We ran r2SCAN on CaGe2O5 (Pbam) and found that its cell volume (32 atoms) is 347.2 Å³. When Hf2Nb2Ru (I4/mmm) is calculated with r2SCAN, the cell volume (10 atoms) is 182.3 Å³. When C9H7BrO2 (P1) is calculated with r²SCAN+rVV10, the volume of the unit cell is 376.6 Å³, the number of formula units Z is 2 and the volume per atom is 9.910 Å³. We ran r²SCAN+D3(BJ)-ATM+SOC on La4PAsSb2 (P2/m) and found that its conventional cell volume is 252.2 Å³ and its number of formula units Z is 1. We ran PBEsol on Zr2Al (Amm2) and found that its cell volume V is 245.4 Å³, its number of atoms in the cell is 12 and its volume per atom is 20.45 Å³. When WIrCu4 (F-43m) is calculated with PET-OMAD-S (machine-learned potential), the cell volume (24 atoms) is 290.9 Å³. When KZn2O2 (I4/mmm) is calculated with r2SCAN, the unit cell volume (10 atoms) is 161.0 Å³. When CuHfO3 (P21) is calculated with r2SCAN, the conventional cell volume is 927.2 Å³ and the number of atoms in the cell is 80. When Ge2Y2Te5 (P-3m1) is calculated with LDA, the unit-cell volume (Z = 1) is 263.7 Å³ and the volume per atom is 29.30 Å³. We ran r2SCAN on Ba2Ga3Si (P-6m2) and found that its unit cell volume is 167.0 Å³ and its number of formula units Z is 1. When CoCu5 (Cmmm) is calculated with HSE06, the cell volume (Z = 2) is 145.4 Å³. We ran r2SCAN on Zr5C4 (R-3m) and found that its unit-cell volume (hexagonal axes, 27 atoms) is 393.1 Å³. When NbMoGe2 (Imm2) is calculated with PBEsol, the cell volume V (8 atoms) is 133.1 Å³ and the volume per atom is 16.64 Å³. We ran r²SCAN+rVV10 on Si3Ge3N8 (R-3m) and found that its unit cell volume (hexagonal axes) is 377.8 Å³ and its number of formula units Z is 3. We ran PET-MAD-S 1.6 (machine-learned potential) on RbSr2Ca3 (P4/mmm) and found that its unit-cell volume is 316.5 Å³, its number of atoms in the cell is 6 and its volume per atom is 52.76 Å³. When tetragonal yttrium oxychloride is calculated with r2SCAN, the cell volume (6 atoms) is 101.5 Å³.